DFT results

We ran HSE06+D3(BJ) on pyrophyllite dehydroxylate (Al2O11Si4) and found that its unit cell volume is 216.5 Å³ and its number of formula units Z is 1. When fcc Cs is calculated with optB88-vdW, the unit cell volume is 415.4 Å³ and the number of atoms in the cell is 4.